Computed values

Al2 La2 O12 Si1 Sr1 Y2 (I41/acd) by HSE06 hybrid DFT => ΔEf -3.4 eV atom⁻¹
C12H16CdN2O8 (C2/m) by TM (remark: doubtful: it includes the strain energy of another functional's geometry) => ΔEf -0.5 eV atom⁻¹